Task: estimate the r²SCAN shifted to the HSE06 gap result for calcium indium oxide in No. 63.
Answer: refractive index along the a axis at 589 nm 2.04, nb(589 nm) 2.04 and nc(589 nm) 2.01

Task: estimate the DFT (r2SCAN) result for Ni3Mg2Ge in No. 194.
Answer: atomic volume 13.4 Å3/atom

Q: What does DFT (r2SCAN) give for AuAgBaGe2 in No. 119?
A: The atomic volume is 22.8 Å3/atom.

Q: What does DFT (r2SCAN) give for Al2Ru3Mn in No. 65?
A: The volume dependence of the magnetic moment, ∂ln m/∂ln V is 1.65 and the bulk modulus is 215 GPa.

Q: What does r²SCAN-L give for LuInC3N6 in R3c?
A: The conduction-band effective mass is 0.94 mₑ.

Task: estimate the DFT (r2SCAN) result for InPdIrZr in No. 216.
Answer: optical dielectric constant (real part, 633 nm) 1.6 and ε2 at 633 nm 15

Task: estimate the r²SCAN+rVV10 result for the (1 1 0) facet of InAgTeS in No. 24 (terminated by Te over AgIn, from the bulk band edges).
Answer: surface ionization energy 5.56 eV

Q: What does DFT (r2SCAN) give for Fe2YSiP in No. 107?
A: The lowest q = 0 optical phonon frequency ν_opt (minus sign if imaginary) is 178.8 1/cm.

Q: What does DFT (r2SCAN) give for GaIrLa3 in No. 12?
A: The net spin moment is 0.00 μB/atom.

Q: What does r²SCAN+rVV10 give for PtSrSb in No. 194?
A: The number of 5d electrons per platinum atom in filled states is 9.3, the band center ε_5d − EF of occupied Pt states is -2.93 eV, the number of 5s electrons per antimony atom in filled states is 1.7, the band center ε_5s − EF of occupied Sb states is -9.62 eV, the number of 5p electrons per antimony atom in filled states is 4.0 and the band center ε_5p − EF of occupied Sb states is -2.83 eV.

Q: What does DFT (r2SCAN) give for the O 1s core level of hexagonal InGaO3 in P63/mmc (reference: IrO2, in space group 136)?
A: The core-level binding energy referenced to the VBM is 528.21 eV, the shift in binding energy is -1.79 eV, the core-level binding energy shift due to initial-state effects is -3.36 eV and the final-state contribution to the core-level shift is 1.56 eV.

Q: What does r²SCAN+rVV10 with HSE06 band edges give for the C2/m HgCdO2(11-1)/P-4m2 InGaP2(100) [zincblende (110)] heterointerface?
A: The VBO (film relative to the substrate) is -1.32 eV and the CBO (film relative to the substrate) is -1.25 eV.

Q: What does DFT (r2SCAN) give for the (10-12) facet of strontium chlorovanadate in No. 176?
A: The surface ionization energy is 5.43 eV.

Task: estimate the hybrid DFT (HSE06) result for Sc6CuAuAl4 in I4/mmm.
Answer: K0 87 GPa

Task: estimate the r²SCAN+rVV10 result for C2/m Sb2AsS2(20-1) on a P4/nmm AgLaOS(001) substrate.
Answer: minimum distance across the interface d_min 2.57 Å and dipole potential step across the interface -0.01 eV

Task: estimate the DFT (r2SCAN) result for Pt2La2O5 in No. 84.
Answer: high-frequency dielectric constant ε∞ 6.58, ε_ion 12.2, refractive index n 2.56, birefringence δ 0.287, below-bandgap Fresnel reflectance 0.193 and electronic polarizability 19.8 Å³ per formula unit

Q: What does DFT (r2SCAN) give for Ca4SiSb in No. 123?
A: The second-order elastic constant C11 is 69.9 GPa, the second-order elastic constant C12 is 30.1 GPa, the second-order elastic constant C13 is 16.3 GPa, the second-order elastic constant C33 is 82.5 GPa, the second-order elastic constant C44 is 19.7 GPa and the second-order elastic constant C66 is 33.8 GPa.

Task: estimate the r²SCAN+rVV10 result for TiSe2O6 in No. 146.
Answer: band gap pressure coefficient -92.5 meV/GPa, theoretical V(dE_g/dV) 2.53 eV, theoretical direct band gap deformation potential ∂Eg,dir/∂ln V 1.90 eV and bulk modulus 27.3 GPa

Q: What does r²SCAN+rVV10 give for Fd-3m TiW(100) [bcc (100)] on a P6_3mc AlN(10-10) substrate?
A: The minimum distance across the interface d_min is 2.19 Å and the dipole potential step across the interface is 0.55 eV.

Q: What does a dielectric-dependent hybrid with spin–orbit coupling give for an AgSb0.25Ta0.75O3/Pb0.5Ca0.5TiO3 heterostructure grown on SrTiO3(001)?
A: The VBO (first layer relative to the second layer) is -1.017 eV, the theoretical Eg(first layer) is 3.486 eV and the theoretical Eg(second layer) is 2.259 eV.

Q: What does DFT (r2SCAN) give for La2ScPd3Sn4 in P-4m2?
A: The atomic volume is 23.7 Å3/atom.

Task: estimate the DFT (r2SCAN) result for Ru2HfGe in Fm-3m.
Answer: D(EF) 0.013 per eV per atom

Q: What does PBEsol with spin–orbit coupling give for AlPt5P in No. 123?
A: The a-axis resistivity at room temperature is 27 uOhm cm and the resistivity ρc at room temperature is 16 uOhm cm.

Task: estimate the DFT (r2SCAN) result for MoNi6Zn in P4/mmm.
Answer: (ρλ)_max (worst transport axis) 40.1 ×10⁻¹⁶ Ω m²